Computed values

compound & symmetry & system & functional & remark & result \\
\hline
Pt₂Fe & I4/mmm, tetragonal & - & DFT-r2SCAN & - & bare conduction-electron plasma energy Ep 7.10 eV; minimum Drude plasma frequency over polarization directions 5.52 eV; −Re(ε)/Im(ε) at a wavelength of 633 nm 0.50; solar-weighted absorptance of an optically thick sample 30 %; light transmittance τv of a 10 nm layer 17 %; hyperbolic bandwidth 0.00 eV \\
TiNiF₆ & Fm3̄m, cubic & - & r2SCAN+U & - & mean atomic volume 14 Å³/atom \\
CdAg₂SiSe₃Te & Cm, monoclinic & gallium atom occupying a cadmium lattice site, site fraction 1/4 & DFT-HSE06 & - & computed largest eigenvalue gap in the neighborhood of the Fermi level 0.469 eV; computed occupied-unoccupied gap 0.000 eV \\
ScAgP₂O₇ & P2₁/c, monoclinic & absolute temperature 300 K & DFT-r2SCAN & - & a-axis phonon thermal conductivity κph 0.98 W/(m·K); lattice thermal conductivity κl in the b direction 0.92 W/(m·K); lattice thermal conductivity along the c axis 1.2 W/(m·K) \\
Zn₂CuNi & P4/mmm, tetragonal & - & DFT-r2SCAN & metallic, and in good metals electrons carry most of the heat & electronic thermal conductivity from the Wiedemann–Franz law at 300 K 140 W/(m·K); Pugh's ratio B/G 3.33; compressional wave velocity 4.89 km s⁻¹; transverse elastic wave velocity vt 2.26 km s⁻¹; average elastic wave velocity vm 2.55 km s⁻¹; θ_Debye 331 K; minimal lattice thermal conductivity (k_min) 1.0 W/(m·K) \\
R-Nb₂O₅ & C2/m, monoclinic & -3% uniaxial deformation along [001] & DFT-r2SCAN & - & largest Nb–ligand distance in the first coordination shell 2.216 Å; average transverse strain 0.533 % \\
CuNi₃Sr₂Sb₄ & P4̄m2, tetragonal & - & DFT-r2SCAN & - & EFG Vzz (Sr) 1.62 ×10²¹ V/m²; quadrupole asymmetry parameter for strontium 0.50; Sr quadrupolar coupling constant CQ (absolute value) 12.0 MHz; highest Sr NQR frequency 1.95 MHz; EFG Vzz (Cu) -0.24 ×10²¹ V/m²; quadrupole asymmetry parameter for copper 0.00 \\
Zn₂Cd₂S₃Se & Cmm2, orthorhombic & - & r2SCAN+D3(BJ) & - & average ε∞ 5.750; directionally averaged long-wavelength refractive index 2.398 \\
CsNaPtBr6 & P312 & - & r2SCAN+rVV10 & - & number of 5p electrons per cesium atom in filled states 6.0; normalized first moment of the occupied Cs 5p projected density of states about the VBM -6.85 eV; number of 5d electrons per platinum atom in filled states 8.2; normalized first moment of the occupied Pt 5d projected density of states about the VBM -3.20 eV; number of 4p electrons per bromine atom in filled states 5.4; normalized first moment of the occupied Br 4p projected density of states about the VBM -1.28 eV \\
amorphous AlSiCaOxNy (Al:Si:Ca = 40:40:20, O:N = 72:28) & - & - & r2SCAN+rVV10 & a learned potential made the glass & Cahill minimum lattice thermal conductivity at 300 K 1.3 W/(m·K); high-temperature amorphous limit of thermal conductivity (Cahill–Pohl) 1.6 W/(m·K); longitudinal sound velocity 7.23 km s⁻¹; transverse speed of sound 4.02 km s⁻¹ \\
PtGeS & P2₁3, cubic & - & DFT-r2SCAN & - & average electron effective mass 1.80 mₑ \\
monoclinic HfO₂ & - & interstitial titanium diffusion, doubly positive & RPA+ on HSE06's orbitals & If the spin changes on the way, to 2 unpaired electrons, the barrier in r2SCAN could be as low as 2.66 eV; If the spin changes on the way, to 2 unpaired electrons, the barrier in HSE06 could be as low as 2.61 eV; this method missed its lab check & migration barrier along [1 0 1] 2.99 eV \\